DFT results

TaSb2(10-1) grown on MnIr(110) | r2SCAN+rVV10 | separation work 2.54 J m⁻² | shortest nearest-neighbour distance across the interface 2.59 Å | ΔΦ (TaSb2 relative to MnIr) -0.03 eV
ZnTe(110) grown on InGaAs2(100) [zincblende (110)] | r2SCAN+rVV10 | separation work 1.18 J m⁻² | shortest nearest-neighbour distance across the interface 2.40 Å | interface dipole -0.103 eV
F-43m InSb(110) on Fd-3m Ge(110) | r2SCAN+rVV10 | separation work 1.16 J m⁻² | shortest nearest-neighbour distance across the interface 2.59 Å | interface dipole -0.438 eV
Mo(110) on TaN-ended TaN(0001) (ε-TaN structure) | r2SCAN+rVV10 | ideal work of separation (W_sep) 3.88 J m⁻² | work of adhesion (capped at twice the metal surface energy) 3.88 J m⁻² | contact angle 81 ° | separation between the metal and substrate slabs 1.91 Å